Calculations on KLiSO4 (space group P31c) with r2SCAN yield a vibrational Helmholtz free energy at 50 K of 85 meV atom⁻¹, a vibrational Helmholtz free energy at 100 K of 82 meV atom⁻¹, a vibrational Helmholtz free energy at 200 K of 70 meV atom⁻¹, a vibrational Helmholtz free energy at 298 K of 52 meV atom⁻¹, a vibrational Helmholtz free energy at 600 K of -37 meV atom⁻¹ and a vibrational Helmholtz free energy at 1000 K of -207 meV atom⁻¹.
With r2SCAN, we obtain for La₂Mg₂Ru (space group No. 15) a mean atomic volume of 26.6 Å^3/atom.
Calculations on Cu₂ZnBeTe₄ (space group No. 121) (spin-orbit: if heavy) with the Boltzmann equation for a metal (r2SCAN, scaled by Ziman's formula, with PBEsol's spin-orbit correction) yield a phonon-limited resistivity at 77 K from the Ziman formula (r2SCAN, including any spin-orbit correction) of 6.37 micro-ohm cm.
With r2SCAN+rVV10, we obtain for IOF₃ (space group No. 19) a number of 5p electrons per iodine atom in filled states of 1.9, an I 5p-band center vs. VBM (occupied states) of -5.50 eV, a number of 2p electrons per oxygen atom in filled states of 4.8, an O 2p-band center vs. VBM (occupied states) of -2.04 eV, a number of 2p electrons per fluorine atom in filled states of 5.5 and a F 2p-band center vs. VBM (occupied states) of -3.07 eV.
Calculations on beta-AgI (space group P63mc) with r2SCAN+rVV10 yield a B/G ratio of 8.04, a longitudinal sound velocity of 2.58 km/s, a speed of sound (transverse waves) of 0.84 km/s, an average sound speed v_avg of 0.96 km/s, a Debye temperature (ΘD) of 88 K and a theoretical minimum κL of 0.22 W/m-K. When it is measured, the Debye temperature is 116 K (β, single crystal). When AgI (B3, F-43m) is measured, the longitudinal speed of sound is 2.28 km/s (polycrystal). When AgI (phase not stated) is measured, the transverse speed of sound is 0.88 km/s (298 K).
With PET-OMat-S (machine-learned potential), we obtain for Ga₄NAs₂Sb (space group No. 121) a GH of 44.01 GPa, an aggregate Young's modulus Y (VRH) of 109.3 GPa, an elastic stiffness coefficient c11 of 114.1 GPa, an elastic stiffness coefficient c12 of 47.42 GPa, an elastic stiffness coefficient c13 of 51.18 GPa and an elastic stiffness coefficient c33 of 107.0 GPa.
With HSE06, we obtain for C₅H₈N₁₀ (space group No. 4) a computed minimum vertical gap between the valence and conduction bands of 4.64 eV and a computed band gap including spin-orbit coupling of 4.63 eV.
Calculations on KCoTiS₃ (space group No. 11) with r2SCAN yield an unsigned quadrupole coupling constant (QCC) of Co of 23.4 MHz, a max. NQR freq. (Co) of 4.81 MHz, an EFG Vzz (Ti) of -1.90 ×10²¹ V/m², an asymmetry parameter η of the Ti EFG tensor of 0.22, an unsigned quadrupole coupling constant (QCC) of Ti of 11.3 MHz and a max. NQR freq. (Ti) of 2.42 MHz.
With HSE06+SOC, we obtain for electrons as charge carriers in CdGeAsP (space group No. 9) a Seebeck coefficient at 600 K and a carrier concentration of 1e+18 cm⁻³ of -264 uV/K and a Seebeck coefficient at 600 K and a carrier concentration of 1e+19 cm⁻³ of -107 uV/K.
With r2SCAN, we obtain for CrB-type NiB(100) surface a ΔE_ads of undissociated N₂ at the r²SCAN level of -0.75 eV.
Calculations on a neutral O vacancy in SrV4O10 (space group P-1) (site 2i at 0.08 0.96 0.84, O-rich) with r2SCAN+U yield a change in net magnetisation of 2 μ_B.
Calculations on P21/c La2SiO5(010) on P63/mmc Ru(0001) with r2SCAN+rVV10 (remark: an idealized interface; this method failed its lab check) yield an inverse interfacial capacitance density at fixed ionic positions of 0.9 m²/F and an interface contribution to EOT (frozen ions) of 0.3 Å.
With r2SCAN, we obtain for Au(001) contact on GaAs(001) with As replaced by Te at the interface (1.56×10¹⁴ atoms/cm²) (remark: the reference site may not be converged; a lone dopant may differ; an idealized interface; this method failed its lab check on Si and Ge) a segregation energy from bulk GaAs of -1.05 eV.
Calculations on Nb₄SiSe₈ (space group No. 160) with r2SCAN yield an average second-order on-site IFC of Nb atoms of 236 N/m, an average second-order on-site IFC of Si atoms of 178 N/m and an average second-order on-site IFC of Se atoms of 145 N/m.
Calculations on SrSiTeO₆ (space group No. 149) with r2SCAN (remark: signs depend on the cell's orientation) yield a second-order NLO tensor element d22 of -2.95 pm/V.
Calculations on RbNa(BH₄)₂ (space group No. 156) with r2SCAN yield a mean atomic volume of 12.1 Å^3/atom.
Calculations on alpha-GeSe with HSE06+SOC yield an intrinsic conductivity normalised by the relaxation time τ at 900 K of 0.0042 ×10¹⁸ per Ω m s.
Calculations on RbHgAsCl6 (space group P312) with r2SCAN+rVV10 yield an energy above the convex hull of 86 meV atom⁻¹, a cohesive energy Ec of 2.53 eV/atom, a volumetric mass density of 3.45 g/cc and an energy of formation including the spin-orbit interaction of -1.133 eV/atom.
Calculations on the (101) surface of Cs3CoBr5 (space group I4/mcm) (ending in half a plane of Br over Br and Cs, from the bulk band edges) with r2SCAN+U+rVV10 yield a CBM depth below vacuum of 3.48 eV.
With r2SCAN, we obtain for LaCoGa₃ (space group No. 107) a mean atomic volume of 19.0 Å^3/atom.
Calculations on MnBiVO₅ (space group No. 2) with PBEsol+DMFT yield a largest lasting magnetic moment of any d shell in the paramagnetic regime of 4.822 μ_B and a maximum short-time (τ = 0) d-shell moment of 4.841 μ_B.
Calculations on BaFeNpO₅ (space group No. 15) with r2SCAN+U yield a conduction-band density-of-states effective mass of 1.8 mₑ, a conduction band effective density of states Nc at 300 K of 6.1e+19 per cm³, an energy offset of the next same-spin conduction band of 0.10 eV, an energy of the opposite-spin conduction band minimum above the CBM of 0.32 eV, a mh* of 9.4 mₑ and a hole density-of-states effective mass of 8.1 mₑ.
Calculations on U₄Os₇Be₆ (space group No. 229) with r2SCAN yield a magnetic moment per atom of 0.21 Bohr magnetons per atom.
Calculations on Ti8IrPd3 (space group P4/mmm) with r2SCAN yield a hyperbolic spectral bandwidth Δ(ħω) of 0.00 eV and an average imaginary part of the interband relative permittivity (800–2500 nm) of 39.